Computed values

With PET-OMat-S+D3(BJ) (machine-learned potential), we obtain for half-Heusler TiCoAs (space group F-43m) a lowest optical phonon frequency at Γ (imaginary shown as negative) of 261.7 cm^-1, a mean phonon thermal conductivity κ_ph at a temperature of 300 K of 31.80 W/(m K) and a κ_l,avg (300 K, no isotope scattering) of 32.49 W/(m K). With PBEsol, we obtain for F6FeV (space group R-3) a lowest optical phonon frequency at Γ (imaginary shown as negative) of 46.51 cm^-1. Calculations on Cu3In (space group I4/mmm) with MACE-MPA-0 (machine-learned potential) yield a lowest optical phonon frequency at Γ (imaginary shown as negative) of 90.53 cm^-1. Calculations on CdIn2O6Zn2 (space group R3m) (at 2.5 GPa) with r2SCAN yield a lowest optical phonon frequency at Γ (imaginary shown as negative) of 40.05 cm^-1. Calculations on AgF8LaSr2 (space group I4/mmm) with r2SCAN yield a lowest optical phonon frequency at Γ (imaginary shown as negative) of 76.84 cm^-1, an ε_∞ (isotropic average) of 2.372, a static refractive index n(0) averaged over directions of 1.540 and an optical birefringence (extraordinary minus ordinary) of -0.004. With PBEsol, we obtain for Mn2P (dimanganese phosphide) (space group P4/nmm) (remark: not the ground state) a lowest optical phonon frequency at Γ (imaginary shown as negative) of 153.4 cm^-1. Calculations on PdTe5 (space group P2/m) (applied [100]–[010] shear of +1.8%) with r2SCAN yield a lowest optical phonon frequency at Γ (imaginary shown as negative) of 49.80 cm^-1. Calculations on O4SnZr (space group I-4m2) with rigid-ion Morse (force field) yield a lowest optical phonon frequency at Γ (imaginary shown as negative) of 183.0 cm^-1.